We ran GGA-PBEsol on SbVSe2Te2 (space group P2/m) and found that its unit-cell volume is 153.8 Å³ and its number of atoms in the cell is 6.

We ran PET-OMat-S (machine-learned potential) on Ti7Ga2O6 (space group C2/m) and found that its unit-cell volume is 362.4 Å³ and its number of formula units Z is 2.

We ran HSE06 hybrid DFT on Ba2LaAcO4I2 (space group Amm2, no. 38) and found that its unit-cell volume is 537.6 Å³ and its number of atoms in the cell is 20.

We ran GGA-PBE on the Li-Ba-Ir compound LiBa2Ir3 (space group R-3m, no. 166) and found that its unit-cell volume (hexagonal axes, 18 atoms) is 380.0 Å³.

We ran HISS+SOC on the Ta-Pd compound TaPd2 (space group Cmcm, no. 63) (remark: doubtful) and found that its unit-cell volume is 187.2 Å³ and its number of atoms in the cell is 12.

When the La-Y-Ag-Au compound La2Y6Ag3Au (space group I4mm, no. 107) is calculated with MACE-MPA-0 (machine-learned potential), the unit-cell volume is 664.7 Å³, the number of formula units Z is 2 and the volume per atom is 27.70 Å³.

When PON (space group C2) is calculated with GGA-PBE, the unit-cell volume (30 atoms) is 566.4 Å³.

We ran r2SCAN meta-GGA on VMn2 (space group C2/m) (remark: doubtful) and found that its unit-cell volume is 169.1 Å³ and its number of atoms in the cell is 12.